{"formula": "Ti3ZrC3", "sg": "Cmcm", "xc": "MACE-MPA-0 (machine-learned potential)", "volume of the conventional unit cell (28 atoms) [Å³]": 342.2}
{"formula": "Zr6WPt", "sg": "I4/mmm", "xc": "DFT (r2SCAN)", "unit cell volume [Å³]": 331.8, "number of formula units Z": 2}
{"formula": "Ag4InGaB2S8", "sg": "C2", "xc": "DFT (PBEsol)", "cell volume V [Å³]": 604.5, "number of atoms in the cell": 32}
{"formula": "Fe3ZnCd2", "sg": "P4/mmm", "xc": "SevenNet-l3i5 (machine-learned potential)", "volume of the conventional unit cell [Å³]": 89.11, "number of formula units Z": 1, "volume per atom [Å³]": 14.85}
{"formula": "Ni2SnTe2", "sg": "P6_3/mmc", "xc": "DFT (r2SCAN)", "cell volume V [Å³]": 213.5, "number of atoms in the cell": 10}
{"formula": "Na7CN2", "sg": "C2/m", "xc": "DFT (r2SCAN)", "cell volume V (Z = 8) [Å³]": 1963}
{"formula": "Ra3UO6", "sg": "P2_1/c", "xc": "DFT (r2SCAN)", "unit-cell volume [Å³]": 395.6, "number of formula units Z": 2}
{"formula": "Hg2SSe", "sg": "P3m1", "xc": "DFT-LDA", "volume of the conventional unit cell [Å³]": 105.1, "number of atoms in the cell": 4}
{"formula": "AuSnF3", "sg": "P3", "xc": "r2SCAN+rVV10", "unit-cell volume (Z = 16) [Å³]": 1297}
{"formula": "post-perovskite calcium stannate", "xc": "hybrid DFT (HSE06)", "cell volume (20 atoms) [Å³]": 243.4, "volume per atom [Å³]": 12.17}
{"formula": "Ca2HgO3", "sg": "P-3m1", "xc": "DFT (PBEsol)", "unit-cell volume [Å³]": 82.87, "number of atoms in the cell": 6}
{"formula": "Zn3SSe2", "sg": "Immm", "xc": "DFT (PBEsol)", "unit cell volume (12 atoms) [Å³]": 209.6, "volume per atom [Å³]": 17.47}
{"formula": "LiFeO6Cl", "sg": "P312", "xc": "TM", "volume of the unit cell (Z = 1) [Å³]": 85.90}
{"formula": "RhSn4", "sg": "P3121", "xc": "DFT (PBEsol)", "unit cell volume (Z = 3) [Å³]": 342.1}
{"formula": "hafnium diselenide", "sg": "P4_2/nmc", "xc": "DFT (PBE)", "unit cell volume [Å³]": 143.5, "number of formula units Z": 2}
{"formula": "TlSbTeSe", "sg": "P2_1/c", "xc": "DFT (r2SCAN)", "unit cell volume [Å³]": 518.4, "number of formula units Z": 4}